Calculations on K2OsO2Cl4 [#139] with DFT-PBE yield a unit cell volume (18 atoms) of 460.3 Å³.
Calculations on Mg2Zn3S4Se [I-4m2] with DFT-r2SCAN yield a cell volume V (20 atoms) of 426.7 Å³ and a volume per atom of 21.33 Å³.
With optB86b-vdW, we obtain for In3Te4 [R-3m] a cell volume (hexagonal axes, Z = 3) of 649.3 Å³.
With DFT-r2SCAN, we obtain for Ba2BiGaO6 [#225] a unit-cell volume (40 atoms) of 556.4 Å³.
With PET-MAD-S 1.6 (machine-learned potential), we obtain for Mg2LaSnGe [#107] a unit-cell volume of 243.6 Å³ and a number of formula units Z of 2.
Calculations on HfNbTiO6 [#156] with MACE-MPA-0 (machine-learned potential) yield a volume of the unit cell (Z = 1) of 93.54 Å³.
With r2SCAN+rVV10, we obtain for sulvanite-type copper tantalum sulfide a unit-cell volume of 161.6 Å³ and a number of formula units Z of 1.
Calculations on Cr8O21 [P-1] with r2SCAN+U yield a unit cell volume of 406.0 Å³, a number of formula units Z of 1 and a volume per atom of 14.00 Å³.
Calculations on MnSnSb2O8 [#65] with DFT-PBEsol (remark: not the ground state) yield a volume of the unit cell of 286.0 Å³ and a number of atoms in the cell of 24.
Calculations on PbNiV2O8 [#12] with r2SCAN+U yield a unit cell volume (Z = 2) of 310.8 Å³ and a volume per atom of 12.95 Å³.
With MACE-MPA-0 (machine-learned potential), we obtain for Ba4PdO6 [#167] a unit-cell volume (hexagonal axes, Z = 6) of 1197 Å³ and a volume per atom of 18.14 Å³.
With r2SCAN+rVV10, we obtain for Th3As2Se [#71] a cell volume V of 319.2 Å³, a number of atoms in the cell of 12 and a volume per atom of 26.60 Å³.
With DFT-r2SCAN, we obtain for alpha-cesium chloride [#221] a unit cell volume of 70.91 Å³ and a number of formula units Z of 1.
Calculations on Sc2MoO6 [#121] with DFT-r2SCAN yield a volume of the conventional unit cell (18 atoms) of 219.7 Å³ and a volume per atom of 12.21 Å³.
Calculations on GeSi3O8 [#12] with revTPSS yield a cell volume V of 200.1 Å³, a number of formula units Z of 2 and a volume per atom of 8.338 Å³.
With r2SCAN+SOC, we obtain for SrAuZn2Ga [#44] a unit-cell volume (Z = 2) of 206.4 Å³.
With DFT-PBEsol, we obtain for BaCaF4 [R-3m] a cell volume V (hexagonal axes) of 295.0 Å³ and a number of formula units Z of 3.
Calculations on CuMgPtSb [#216] with PET-OMAD-S (machine-learned potential) yield a conventional cell volume of 267.2 Å³ and a number of formula units Z of 4.
Calculations on LiYSiO4 [#82] with DFT-HSE06 yield a volume of the unit cell (Z = 2) of 152.3 Å³.
With r2SCAN+rVV10, we obtain for Na2HgSe2 [#72] a volume of the conventional unit cell of 514.4 Å³ and a number of atoms in the cell of 20.
With MACE-MPA-0 (machine-learned potential), we obtain for ordered CdSn0.5Si0.5O3 [#146] a unit cell volume (hexagonal axes) of 355.0 Å³, a number of atoms in the cell of 30 and a volume per atom of 11.83 Å³.
Calculations on ordered Sn0.375Si0.625 [#121] with PET-OMAD-S (machine-learned potential) yield a volume of the unit cell of 313.9 Å³ and a number of atoms in the cell of 16.
Calculations on KAgS [#129] with r2SCAN+rVV10 yield a conventional cell volume (6 atoms) of 138.2 Å³.
With vdW-DF2, we obtain for NbAu3 [#59] a cell volume V (8 atoms) of 157.3 Å³ and a volume per atom of 19.67 Å³.